Simulation summary

[PBE] RbMgAs in P4/nmm, No. 129: unit-cell volume = 177.1 Å³, number of atoms in the cell = 6
[LDA] RbAgC2 in P42/mmc, No. 131: unit-cell volume = 193.6 Å³, number of formula units Z = 2, volume per atom = 24.20 Å³
[SCAN] Y2InAlO6 in R3: volume of the conventional unit cell (hexagonal axes, 30 atoms) = 368.7 Å³
[AM05] Zn3SSe2 in P3m1: conventional cell volume = 128.9 Å³, number of atoms in the cell = 6
[LDA] Hf2TiS6 in C2/m, No. 12: unit cell volume (18 atoms) = 347.1 Å³, volume per atom = 19.28 Å³
[vdW-DF-C09] Sn2ZrTiO6 in Pmm2, No. 25: cell volume V (10 atoms) = 134.8 Å³, volume per atom = 13.48 Å³
[optB88-vdW] W2S3Se in P3m1, No. 156: unit-cell volume = 114.9 Å³, number of atoms in the cell = 6
[PBEsol] CrV2NbN4 in I-4m2 (remark: doubtful): unit cell volume (16 atoms) = 145.1 Å³, volume per atom = 9.067 Å³